DFT results

We ran SevenNet-l3i5 (machine-learned potential) on PtB<sub>2</sub>O<sub>4</sub> in C2/c and found that its unit cell volume is 257.1 Å³, its number of formula units Z is 4 and its volume per atom is 9.182 Å³. When MgAg<sub>2</sub>SiSe<sub>4</sub> in Pmn2<sub>1</sub> is calculated with GGA-PBEsol, the unit cell volume (Z = 2) is 391.0 Å³.